{"formula": "MgGe2Sb2S2", "sg": "P-3m1", "xc": "r²SCAN+rVV10", "total magnetic moment [μB/formula unit]": 0.00}